Simulation summary

Within DFT (PBEsol), GaGeP (P3m1) is found to have a cell volume V of 126.2 Å³, a number of atoms in the cell of 6 and a volume per atom of 21.03 Å³.

SrNi$_{2}$F$_{6}$ (P$\bar{3}$1m) was studied in r2SCAN meta-GGA, where its cell volume (Z = 1) equals 124.4 Å³.

Within PET-OMat-S (machine-learned potential), ordered In$_{0.75}$Ga$_{0.25}$As (I4/mmm) is found to have a unit cell volume (16 atoms) of 366.2 Å³ and a volume per atom of 22.89 Å³.

Within r2SCAN meta-GGA, Sr$_{2}$Mg$_{2}$Mn$_{2}$Sn$_{3}$ (I4mm) is found to have a conventional cell volume of 492.3 Å³ and a number of atoms in the cell of 18.

Within BEEF-vdW, CoNiAg (I4mm) is found to have a unit cell volume (6 atoms) of 81.46 Å³ and a volume per atom of 13.58 Å³.

Within r²SCAN+rVV10, Ga4As3P (P-43m) is found to have a unit cell volume of 175.0 Å³, a number of formula units Z of 1 and a volume per atom of 21.87 Å³.

Within r2SCAN meta-GGA, Cd$_{6}$Se$_{5}$Te (P31m) is found to have a volume of the conventional unit cell (12 atoms) of 359.0 Å³ and a volume per atom of 29.91 Å³.

Cu$_{2}$CdSnS$_{2}$Se$_{2}$ (C2) was studied in HSE06 hybrid DFT, where its cell volume (16 atoms) equals 370.0 Å³.